BaMg3S4 (P63/mmc) was studied in SevenNet-0 (machine-learned potential) (remark: without LO-TO splitting), where its highest zone-center phonon frequency equals 303 cm-1. Within DFT (r2SCAN), trigonal As1 B2 Ca3 Pt9 (P-3m1) is found to have an interband ε2 (0.5 eV) of 46, an interband ε2 (0.75 eV) of 41, an interband ε2 (1 eV) of 36, an interband ε2 (1.25 eV) of 30, an interband ε2 (1.5 eV) of 27 and an interband ε2 (2 eV) of 23. Within DFT (r2SCAN), Li2ThAs2 (P-3m1) is found to have a nearest neighbours (Li–As) of 2.66 Å and a nearest neighbours (Th–As) of 2.99 Å. Within DFT (r2SCAN), tetragonal Au2 Y1 (I4/mmm) is found to have a highest mode slope of 3.2 cm-1/GPa, a highest mode Gruneisen parameter of 2.10, a least Gruneisen parameter of modes from 50 cm-1 of 1.7 and a bulk modulus of 105 GPa. monoclinic Ga2 Ti1 V3 (C2/m) was studied in DFT (r2SCAN), where its nearest neighbours (V–Ga) equals 2.55 Å, its nearest neighbours (V–V) equals 2.57 Å, its nearest neighbours (Ga–Ga) equals 2.60 Å and its nearest neighbours (Ti–V) equals 2.63 Å. hexagonal RbCmS2 (P63/mmc) was studied in r²SCAN+rVV10, where its distance to the next valence band of its spin equals 0.00 eV. Within DFT (r2SCAN), tetragonal Cu1 Ti2 Zr1 (P4/mmm) is found to have an interband ε2 (0.5 eV) of 86, an interband ε2 (0.75 eV) of 77, an interband ε2 (1 eV) of 53, an interband ε2 (1.25 eV) of 38, an interband ε2 (1.5 eV) of 28 and an interband ε2 (2 eV) of 21. Within r²SCAN with HSE06 band edges, Sc5Si3 on top of Si(110), with In segregated at the interface (remark: this method failed its lab check) is found to have an electron barrier of 0.26 eV and a hole barrier of 0.86 eV. tetragonal Ca2 Fe1 Pt3 Si4 (P-4m2) was studied in DFT (r2SCAN), where its shear modulus equals 46.2 GPa, its Young's modulus equals 123 GPa, its Poisson ratio equals 0.34, its density equals 8.10 g/cm³, its hydrostatic bulk modulus equals 126 GPa and its universal anisotropy index equals 0.41. P42/n Ag4SiO4(110) covered by P4/mmm FePd(101) was studied in r²SCAN+rVV10, where its shortest distance across equals 2.05 Å and its interface dipole equals 0.75 eV. Within rVV10, orthorhombic Au2 Ge1 Pd1 Sr1 (Imm2) is found to have a volume of 22.2 Å³/atom. Within DFT (r2SCAN), a random alloy of V3Si0.75Sn0.25 (Pm-3n) is found to have a volume of 13.4 Å³/atom. Interstitial Se in AgCuAl2Se4 (I-42m) (in the growth that favours it most) was studied in r²SCAN with HSE06 band edges, where its formation energy with Fermi level in mid gap equals 1.80 eV. cubic Al1 O1 Sc3 (Pm-3m) (+3% biaxial (111) strain at constant perpendicular cell length) was studied in MACE-MPA-0 (machine-learned potential), where its energy relative to the unstrained cell equals 20.24 meV/atom and its mean in-plane stress, positive in tension equals 5.983 GPa. monoclinic Ga4 Hf2 V3 (P21/c) was studied in DFT (r2SCAN), where its states at Fermi level with spin-orbit coupling equals 0.31 per eV per atom. monoclinic Ag1 As1 O5 Zr1 (C2/c) was studied in DFT (r2SCAN), where its hole mass (at 8° from [101]) equals 6.1 m_e, its hole mass (at 12° from [10−1]) equals 8.6 m_e and its hole mass (along b) equals 37 m_e. Within hybrid DFT (HSE06), Hf at the In position next to Li at the Zn position in monoclinic Ga1 In1 O4 Zn1 (P2/m) (chemically ordered alloy) is found to have a binding energy (positive if they attract) (Hf_In(+1) + Li_Zn(+1) → Hf_In–Li_Zn(+2)) of -0.04 eV, a binding energy (positive if they attract) (Hf_In(+1) + Li_Zn(0) → Hf_In–Li_Zn(+1)) of 0.11 eV and a binding energy (positive if they attract) (Hf_In(+1) + Li_Zn(-1) → Hf_In–Li_Zn(0)) of 0.48 eV. AgClF2 (P-1) was studied in r²SCAN+rVV10, where its field gradient Vzz (Ag) equals -13.7 ×10²¹ V/m², its field gradient's asymmetry (Ag) equals 0.74, its field gradient Vzz (Cl) equals 55.0 ×10²¹ V/m², its field gradient's asymmetry (Cl) equals 0.03, its quadrupole coupling size (Cl) equals 109 MHz and its highest NQR line (Cl) equals 54.3 MHz. Within r²SCAN+rVV10, P4/mmm MnAl(001) on P-4m2 HgCdTe2(001) [zincblende (100)] is found to have a shortest distance across of 2.64 Å and an interface dipole of -0.45 eV. Within DFT (r2SCAN), orthorhombic Nb2 O4 Sr1 (Pbcm) is found to have a mean Bader basin volume (Sr) of 18.0 Å³, a mean Bader basin volume (Nb) of 11.5 Å³ and a mean Bader basin volume (O) of 13.2 Å³. Within r²SCAN+rVV10, the B2 ThTe(111) surface (a half layer of Te termination above Th) is found to have a work function of 3.34 eV. Fe at the As position in cristobalite-type BAsO4 was studied in r²SCAN with HSE06 band edges (remark: further charges may be stable), where its transition level above valence band (+2/+1) equals 0.20 eV, its transition level below conduction band (+2/+1) equals 6.66 eV, its transition level above valence band (+1/0) equals 2.08 eV, its transition level below conduction band (+1/0) equals 4.78 eV, its transition level above valence band (0/-1) equals 3.18 eV and its transition level below conduction band (0/-1) equals 3.68 eV. a-Ga0.39Sn0.36Zn0.25Ox was studied in r²SCAN with HSE06's shift (remark: a learned potential made the glass), where its refractive index at 633 nm equals 1.998. Within DFT (r2SCAN), tetragonal Ga2 In1 (I4/mmm) (uniaxial strain ε = +2% along [100]) is found to have a volume of 20.8 Å³/atom. Within DFT (r2SCAN), orthorhombic N1 Pd1 V2 (Pmmn) (remark: metallic, and in good metals electrons carry most of the heat) is found to have a bulk over shear modulus of 2.14, a longitudinal sound speed of 6.54 km/s, a transverse sound speed of 3.51 km/s, a mean sound speed of 3.92 km/s, a Debye temperature of 516 K and a minimum lattice thermal conductivity of 1.5 W/(m K). beta′-As2Te3 was studied in hybrid DFT (HSE06), where its undoped conductivity over relaxation time (third, 300 K) equals 1.6e-05 ×10¹⁸ per Ω m s, its undoped conductivity over relaxation time (third, 600 K) equals 0.020 ×10¹⁸ per Ω m s and its undoped conductivity over relaxation time (third, 900 K) equals 0.28 ×10¹⁸ per Ω m s. rhombohedral Co3 Ga2 Mn3 (R3m) was studied in DFT (r2SCAN), where its net magnetic moment equals 0.77 μB/atom. Within DFT (r2SCAN), hexagonal Ti4 Zn3 (P6/mmm) is found to have an interband ε2 (3 eV) of 10 and an interband ε2 (5 eV) of 6.5. monoclinic Ge2 N1 Ru2 Sr2 (C2/m) was studied in DFT (r2SCAN), where its volume equals 20.1 Å³/atom. Within DFT (r2SCAN), tetragonal Al6 Ba1 Zn2 (P4/mmm) is found to have a nearest neighbours (Zn–Zn) of 2.57 Å, a nearest neighbours (Zn–Al) of 2.70 Å, a nearest neighbours (Al–Al) of 2.75 Å and a nearest neighbours (Ba–Al) of 3.51 Å. Within r²SCAN+rVV10, orthorhombic Ag2 Mn1 Sb1 Se4 (Pmn21) is found to have a field gradient Vzz (Ag) of 2.94 ×10²¹ V/m², a field gradient's asymmetry (Ag) of 0.89, a field gradient Vzz (Mn) of 0.71 ×10²¹ V/m², a field gradient's asymmetry (Mn) of 0.17, a quadrupole coupling size (Mn) of 5.65 MHz and a highest NQR line (Mn) of 1.69 MHz. Within DFT (r2SCAN), Gd5Pb3 (P63/mcm) (remark: without LO-TO splitting) is found to have a highest zone-center phonon frequency of 145 cm-1.